First-principles data

r2SCAN+rVV10 with the gap of HSE06, with independent particles predicts that Zn12GaAl3Sb8Te10 (space group P1) (gap: HSE06, wavelength: 1550, height: 310) has a highest principal refractive index n_max (1550 nm) of 3.12.